| compound | symmetry | system | method | result |
|---|---|---|---|---|
| cesium copper bismuth chloride (CsCu2BiCl6) | R-3 | uniaxial strain ε = -3% along [0001] | GGA-PBEsol | E_strained − E_unstrained 0.521 meV/atom; uniaxial stress (tension positive) -0.148 GPa |
| intermetallic MgRhZn | Amm2 | +2% isotropic strain within the (100) plane | PET-OMAD-S (machine-learned potential) | E_strained − E_unstrained 7.746 meV/atom; half-trace of the in-plane stress tensor (compression negative) 4.121 GPa |